According to SevenNet-0 (machine-learned potential), Zr2CN (P4/mmm) has a conventional cell volume (4 atoms) of 51.02 Å³.

According to PBE+D3(BJ), Ga2SeS (R3m) has a conventional cell volume (hexagonal axes, 12 atoms) of 274.2 Å³.

At the r²SCAN level, NbNi3 (P63/mmc) shows a conventional cell volume (Z = 2) of 96.33 Å³.

At the PBE level, W3Mo2 (C2/m) shows a conventional cell volume of 160.3 Å³, a number of formula units Z of 2 and a volume per atom of 16.03 Å³.

According to HSE12, LuCoC2 (Amm2) has a conventional cell volume (Z = 2) of 90.06 Å³.

At the r²SCAN level, B20 NiSi shows a conventional cell volume (Z = 4) of 89.00 Å³ and a volume per atom of 11.12 Å³.

At the rMS-RPBEl level, NpCo2Si2 (I4/mmm) (remark: not the ground state) shows a conventional cell volume of 141.8 Å³ and a number of atoms in the cell of 10.

At the HSE06 level, Na2CuTaSe4 (Pma2) shows a conventional cell volume (Z = 2) of 580.2 Å³.

At the r²SCAN level, TaMnCoAl (F-43m) shows a conventional cell volume (16 atoms) of 205.4 Å³.

According to r2SCAN+rVV10, BiAl2Se5 (P1) has a conventional cell volume of 1319 Å³ and a number of formula units Z of 6.

At the r²SCAN level, Be8HfTa3 (Fmmm) shows a conventional cell volume of 563.2 Å³ and a number of formula units Z of 4.

At the r2SCAN+rVV10 level, Y2ZnNiSe5 (P63/mmc) shows a conventional cell volume (18 atoms) of 415.1 Å³ and a volume per atom of 23.06 Å³.

According to vdW-DF-cx, MgSn3 (Pm-3m) has a conventional cell volume (4 atoms) of 103.5 Å³.

At the r²SCAN level, ZrCuGe (I4/mmm) shows a conventional cell volume (Z = 4) of 196.0 Å³.

According to LAK, AgCuBi2O2Se2 (P-4m2) has a conventional cell volume of 155.7 Å³ and a number of formula units Z of 1.

At the r2SCAN+rVV10 level, InN (F-43m) shows a conventional cell volume (Z = 4) of 124.4 Å³.

According to HSE06+D3, ordered ReS0.5Te1.5 (P-1) has a conventional cell volume (12 atoms) of 281.8 Å³.

At the r²SCAN level, Mg2SeS (P3m1) shows a conventional cell volume of 97.76 Å³ and a number of formula units Z of 1.

At the SevenNet-l3i5 (machine-learned potential) level, Hf2NTe (Pmm2) (remark: doubtful: it relaxed to a cell whose proportions differ from the given one's by over 8%) shows a conventional cell volume (Z = 1) of 72.16 Å³ and a volume per atom of 18.04 Å³.

According to r²SCAN, KAgTa2O6 (R32) has a conventional cell volume (hexagonal axes, 30 atoms) of 375.3 Å³.

At the r2SCAN+D3(BJ) level, Ag4SeF2 (I4/mmm) shows a conventional cell volume (14 atoms) of 283.9 Å³.

According to MS-B86bl, MgPbCdO2ICl (Cm) has a conventional cell volume (Z = 2) of 346.6 Å³ and a volume per atom of 24.76 Å³.

At the PBEsol level, TiSiO4 (Cmmm) shows a conventional cell volume of 109.2 Å³ and a number of formula units Z of 2.

According to r2SCAN+D4, Bi2GeTe4 (R-3m) has a conventional cell volume (hexagonal axes) of 688.6 Å³ and a number of formula units Z of 3.

At the PBEsol level, B3AlP4 (P-4m2) shows a conventional cell volume (Z = 1) of 108.0 Å³ and a volume per atom of 13.50 Å³.

According to MACE-MPA-0 (machine-learned potential), YSc3In2P6 (C2/m) has a conventional cell volume of 493.1 Å³ and a number of formula units Z of 2.

At the r²SCAN level, NaNi4P3 (P4/mmm) shows a conventional cell volume (Z = 1) of 102.3 Å³.

At the PBEsol level, TiMo2Ga9 (Fmmm) shows a conventional cell volume of 712.2 Å³, a number of atoms in the cell of 48 and a volume per atom of 14.84 Å³.

At the r²SCAN level, CrRu2Si (R-3m) shows a conventional cell volume (hexagonal axes, Z = 3) of 152.4 Å³.

At the r²SCAN level, Y6AgZn3 (P21/m) shows a conventional cell volume (Z = 2) of 503.4 Å³.

At the PBEsol level, Sr8Te3SeH8 (C2/m) (remark: doubtful: it relaxed to a cell whose proportions differ from the given one's by over 8%) shows a conventional cell volume (Z = 2) of 846.1 Å³ and a volume per atom of 21.15 Å³.

According to r²SCAN, ScOs2O6 (P42/mnm) has a conventional cell volume of 201.2 Å³, a number of atoms in the cell of 18 and a volume per atom of 11.18 Å³.